{"formula": "YAg2GaS4", "sg": "P1", "case": "Mg substitutional on Ga, Wyckoff 1a (0.43, 0.55, 0.52), at the chemical potential limit that most favors the defect", "xc": "r2SCAN with HSE06 band edges", "remark": "further charges may be stable", "defect formation energy at the valence band maximum (q = +1) [eV]": 0.50, "defect formation energy at the valence band maximum (q = -1) [eV]": 0.22}